First-principles data

Task: estimate the HSE06 hybrid DFT result for the Na–Y complex (NaCa–YCa) in fluorite calcium difluoride (remark: the host may rearrange around Na_Ca–Y_Ca(-2); shallow levels aren't counted).
Answer: lowest stable charge -2 e

Q: What does r2SCAN meta-GGA give for KYP2O6 [C2/c, #15]?
A: The formation energy is -2.8 eV per atom.